When SrP (space group No. 189) is calculated with r2SCAN+rVV10, the unit-cell volume (Z = 6) is 337.7 Å³.
We ran DFT (LDA) on CdZn$_2$S$_3$ (space group No. 156) and found that its unit-cell volume (Z = 1) is 121.5 Å³.
We ran PET-OMat-S (machine-learned potential) on ZnTe (space group P6422) and found that its volume of the conventional unit cell is 159.4 Å³, its number of formula units Z is 3 and its volume per atom is 26.56 Å³.
When GaYBN3 (space group P3m1) is calculated with DFT-PBE, the cell volume (12 atoms) is 143.0 Å³ and the volume per atom is 11.91 Å³.